trigonal NbMo₂Se₂Te₄ (#156), -4.5% biaxial strain parallel to (0001) / hybrid DFT (HSE06) / computed energy gap 0.00 eV
SrMg4 (Fmmm) / HSE12s / average DOS within approximately ±0.4 eV of the Fermi level 0.569 states/eV per atom